Calculated properties

1. NiZr (space group Pm-3m): DFT-PBE conventional cell volume (Z = 1) 33.12 Å³
2. cotunnite-type titanium(IV) oxide (space group Pnma): DFT-PBEsol conventional cell volume (12 atoms) 99.89 Å³
3. MgZnS₂ (space group R3̄m): DFT-HSE06 conventional cell volume (hexagonal axes) 276.2 Å³, number of atoms in the cell 12, volume per atom 23.02 Å³
4. lithium tetrathiophosphate (space group I4̄2m): DFT-PBEsol conventional cell volume 306.2 Å³, number of formula units Z 2
5. Ge₆Si₅C (space group P3m1): PET-MAD-S 1.6 (machine-learned potential) conventional cell volume 236.4 Å³, number of atoms in the cell 12
6. Mo (space group Pm-3n): DFT (LDA) conventional cell volume (8 atoms) 121.8 Å³
7. KAgZnS2 (space group Cmme): r2SCAN+rVV10 conventional cell volume 471.0 Å³, number of formula units Z 4
8. IrSbTe (space group P2₁3): DFT-HSE06 conventional cell volume 262.5 Å³, number of atoms in the cell 12
9. SrHf(AsO₄)₂ (space group C2/m): DFT-r2SCAN conventional cell volume (Z = 2) 356.4 Å³, volume per atom 14.85 Å³
10. Fe₄Cu₂AlGa₅ (space group I4/mmm): DFT-PBEsol conventional cell volume 293.4 Å³, number of formula units Z 2
11. Al2ScN3 (space group P3m1): CHGNet 0.3.0 (machine-learned potential) conventional cell volume 142.7 Å³, number of formula units Z 2
12. C14 HfMn2 (space group P63/mmc): HSEsol conventional cell volume 208.8 Å³, number of atoms in the cell 12
13. Li₂Al₂SeTe₃ (space group C2): SevenNet-0 (machine-learned potential) conventional cell volume 462.1 Å³, number of formula units Z 2
14. PdNi₂Si₃ (space group P4mm): SevenNet-l3i5 (machine-learned potential) conventional cell volume (Z = 2) 149.1 Å³
15. Li2RbPSe4 (space group I-42m): vdW-DF-C09 conventional cell volume (Z = 2) 405.8 Å³
16. Ba₄O₃ (space group Cmcm): DFT-r2SCAN conventional cell volume (28 atoms) 658.8 Å³
17. Tb₅CoBi₂ (space group Pnma): DFT-r2SCAN conventional cell volume 883.2 Å³, number of formula units Z 4
18. Ni₃Al₄ (space group C2/m): DFT-PBEsol conventional cell volume 196.3 Å³, number of formula units Z 2
19. WMo₂C₃ (space group Cm): DFT-r2SCAN conventional cell volume (12 atoms) 124.4 Å³, volume per atom 10.36 Å³
20. B₂AsP (space group R3m): rSCAN conventional cell volume (hexagonal axes) 303.1 Å³, number of formula units Z 6
21. W2ReAl2 (space group Cmmm): DFT-r2SCAN conventional cell volume (Z = 4) 300.0 Å³, volume per atom 15.00 Å³
22. Nd₂Fe₂Al (space group Cmce): DFT-PBE conventional cell volume (Z = 4) 415.8 Å³
23. Pd₂Te₃ (space group R3̄m): r2SCAN+D3(BJ) conventional cell volume (hexagonal axes, 30 atoms) 704.1 Å³, volume per atom 23.47 Å³
24. SnPb₂CGe₂ (space group P3m1): DFT-PBEsol conventional cell volume (Z = 1) 147.7 Å³, volume per atom 24.61 Å³
25. Fe₆Pd₁₂Au (space group R3̄): DFT-r2SCAN conventional cell volume (hexagonal axes) 820.8 Å³, number of formula units Z 3
26. LaScTa₂O₈ (space group Cm): DFT-PBEsol conventional cell volume 318.8 Å³, number of formula units Z 2
27. La₆ZnSi₂ (space group P6̄2m): DFT-r2SCAN conventional cell volume 261.8 Å³, number of atoms in the cell 9, volume per atom 29.09 Å³
28. InBSb₂ (space group P4̄m2): PET-MAD-S 1.6 (machine-learned potential) conventional cell volume 102.2 Å³, number of formula units Z 1
29. K5H4Cl (space group Immm): PET-MAD-S 1.6+D3(BJ) (machine-learned potential) conventional cell volume 482.6 Å³, number of formula units Z 2, volume per atom 24.13 Å³
30. MgHg₈Zn₃S₁₂ (space group Fmm2): DFT-r2SCAN conventional cell volume (Z = 4) 2298 Å³
31. Ba₂ZrPbO₆ (space group I4/m): DFT-r2SCAN conventional cell volume 306.0 Å³, number of atoms in the cell 20
32. LiAgGa₂S₄ (space group Pmn2₁): DFT-r2SCAN conventional cell volume 331.5 Å³, number of formula units Z 2, volume per atom 20.72 Å³